Calculated properties

Au1 Sc4 Zn3 (space group #123) | DFT-r2SCAN | density of states at the Fermi level 0.55 per eV per atom
Ba2Pt4InSn (space group P-3m1) | DFT-r2SCAN | density of states at the Fermi level 0.41 per eV per atom
Au1 In2 Mg2 (space group #139) | DFT-r2SCAN | density of states at the Fermi level 0.35 per eV per atom
Fe1 Si1 V6 (space group #200) | DFT-r2SCAN | density of states at the Fermi level 0.87 per eV per atom
Fe1 Mg4 Rh5 (space group #123) | DFT-r2SCAN | density of states at the Fermi level 0.36 per eV per atom
La1 Ni2 Si4 Y1 (space group #38) | DFT-r2SCAN | density of states at the Fermi level 0.36 per eV per atom
Al4 Zn3 (space group #12) | DFT-r2SCAN | density of states at the Fermi level 0.35 per eV per atom
Sc2 Zn9 Zr1 (space group #166) | DFT-r2SCAN | density of states at the Fermi level 0.53 per eV per atom
Pd1 Zn3 Zr2 (space group #69) | DFT-r2SCAN | density of states at the Fermi level 0.51 per eV per atom
Ag1 Al4 Ga1 (space group #13) | DFT-r2SCAN | density of states at the Fermi level 0.34 per eV per atom
Sr2In3 (space group Cmce) | DFT-r2SCAN | density of states at the Fermi level 0.50 per eV per atom
Pd1 Ru1 Ti2 (space group #123) | DFT-r2SCAN | density of states at the Fermi level 0.98 per eV per atom
Sc2IrPt3Si4 (space group P-4m2) | DFT-r2SCAN | density of states at the Fermi level 0.38 per eV per atom
Pd3In (space group Pmmn) | DFT-r2SCAN | density of states at the Fermi level 0.33 per eV per atom
Ge5 V6 (space group #72) | DFT-r2SCAN | density of states at the Fermi level 0.53 per eV per atom
Sc2Co12Si7 (space group P-6) | DFT-r2SCAN | density of states at the Fermi level 0.57 per eV per atom